First-principles data

Ni2IrTe4 (C2/m); r²SCAN; bare Drude plasma energy 3.62 eV; lowest unscreened intraband plasma energy over electric-field directions 3.00 eV; ħω of the lowest plasmon 19.15 eV; Q_LSP (−ε′/ε″) at 633 nm 0.24; solar absorptance of an opaque sample 40 %; T_vis of a 10 nm film 29 %